compound  space group  case  functional  remark  result
strontium hydride  I4/mmm, No. 139  temperature: 300, doping: 20  r²SCAN's bands with HSE06's correction to the gap (with spin-orbit coupling)  -  calculated bandgap including spin-orbit coupling (negative if the bands overlap) 1.64 eV
CsNO2  P21  -  r²SCAN+rVV10  -  V/N 19.4 Å³ per atom
1T-titanium diselenide  -  sheet, 3 layers  DFT-LDA  -  cleavage energy 0.32 J m⁻²
AlCrF6  Imma  -  DFT (r2SCAN)  -  calculated energy gap 3.35 eV
LuBr2  Fm-3m  -  PET-OMat-S (machine-learned potential)  without LO-TO splitting  highest Γ-point phonon frequency 137 cm-1
scandium tantalate  Cmmm, No. 65  -  DFT (PBEsol)  -  mean high-frequency relative permittivity 5.354; zero-frequency electronic refractive index (directional average) 2.314
NiCu4Al5  Cm, No. 8  (010) face, 4.1 Å film  DFT (PBEsol)  doubtful: it includes the strain energy of another functional's geometry  surface formation energy 1.58 J m⁻²
KNb2O4  Pmm2, No. 25  -  r²SCAN+rVV10  -  largest atomic magnetic moment 0.10 μ_B